{"compound": "NaAgHfTe3", "space_group": "P2_1/m", "method": "r2SCAN+rVV10", "EFG Vzz (Na) [×10²¹ V/m²]": 0.34, "EFG asymmetry parameter η at the Na site": 0.27, "size of the Na NMR quadrupolar coupling CQ [MHz]": 0.866, "highest nuclear quadrupole resonance frequency of sodium [MHz]": 0.438, "EFG Vzz (Ag) [×10²¹ V/m²]": 1.54, "EFG asymmetry parameter η at the Ag site": 0.48}